{"compound": "Zr2ScPt3Zn3", "space_group": "Amm2", "method": "PET-OMAD-S (machine-learned potential)", "polycrystalline shear modulus in the Voigt-Reuss-Hill approximation [GPa]": 48.39, "VRH Young's modulus [GPa]": 130.2, "highest Γ-point phonon frequency of the simulation cell [cm⁻¹]": 229.3, "ΔE_mix vs. P6̄2m ScPtZn and P6̄2m ZrPtZn [meV atom⁻¹]": 1.787, "Poisson's ratio from the Hill-averaged bulk and shear moduli": 0.346, "polycrystalline P-wave velocity [km s⁻¹]": 4.318}
{"compound": "Ni₂AgSn₂", "space_group": "P3m1", "method": "PET-OMat-S (machine-learned potential)", "polycrystalline shear modulus in the Voigt-Reuss-Hill approximation [GPa]": 39.89, "VRH Young's modulus [GPa]": 106.5, "elastic stiffness coefficient c11 [GPa]": 162.7, "elastic stiffness coefficient c12 [GPa]": 93.85, "elastic stiffness coefficient c13 [GPa]": 70.47, "elastic stiffness coefficient c33 [GPa]": 171.2}
{"compound": "TiTaSi2", "space_group": "Immm", "method": "MACE-MPA-0 (machine-learned potential)", "polycrystalline shear modulus in the Voigt-Reuss-Hill approximation [GPa]": 65.34, "VRH Young's modulus [GPa]": 173.1, "Poisson's ratio from the Hill-averaged bulk and shear moduli": 0.325, "polycrystalline P-wave velocity [km s⁻¹]": 5.668, "v_t (polycrystal) [km s⁻¹]": 2.888, "Debye characteristic temperature from elastic data [K]": 389.8}
{"compound": "InAuS", "space_group": "R-3m", "method": "PET-OMat-S (machine-learned potential)", "polycrystalline shear modulus in the Voigt-Reuss-Hill approximation [GPa]": 5.48, "VRH Young's modulus [GPa]": 15.44, "elastic stiffness coefficient c11 [GPa]": 27.51, "elastic stiffness coefficient c12 [GPa]": 21.89, "elastic stiffness coefficient c13 [GPa]": 23.41, "elastic stiffness coefficient c33 [GPa]": 92.56}